Ca₆SeTe₅ [C2/m, No. 12] | r²SCAN+rVV10 | energy above the convex hull: 13 meV/atom | atomization energy per atom: 4.36 eV per atom | density: 4.29 g/cc | formation enthalpy with spin-orbit coupling: -1.974 eV per atom
HRb₃S [P1̄, No. 2] | r²SCAN+rVV10 | energy above the convex hull: 60 meV/atom | atomization energy per atom: 2.37 eV per atom | density: 2.87 g/cc
Ce₂Cs₂HfSe₆ [C2/m, No. 12] | r²SCAN+rVV10 | energy above the convex hull: 23 meV/atom | atomization energy per atom: 4.89 eV per atom | density: 5.16 g/cc | formation enthalpy with spin-orbit coupling: -1.874 eV per atom
Na₃O₆Rh₂Sc [C2/m, No. 12] | r2SCAN meta-GGA | energy above the convex hull: 7 meV/atom | atomization energy per atom: 4.86 eV per atom | density: 5.25 g/cc
Ba₃P₄Sn [Pnma, No. 62] | r²SCAN+rVV10 | energy above the convex hull: 37 meV/atom | atomization energy per atom: 4.07 eV per atom | density: 4.63 g/cc | formation enthalpy with spin-orbit coupling: -1.024 eV per atom
Ba₄GaO [P2₁/m, No. 11] | r2SCAN meta-GGA | energy above the convex hull: 38 meV/atom | atomization energy per atom: 3.36 eV per atom | density: 4.32 g/cc
NaPt₂Se₃ [P6₃mc, No. 186] | r2SCAN meta-GGA | energy above the convex hull: 0.0 meV/atom | atomization energy per atom: 4.02 eV per atom | density: 7.84 g/cc | formation enthalpy with spin-orbit coupling: -0.658 eV per atom
CdI₆Pb₂ [P3̄1m, No. 162] | r²SCAN+rVV10 | energy above the convex hull: 11 meV/atom | atomization energy per atom: 2.52 eV per atom | density: 5.85 g/cc | formation enthalpy with spin-orbit coupling: -0.651 eV per atom